Q: What does PBEsol give for In3STe2 (P-3m1)?
A: The bulk modulus is 51 GPa.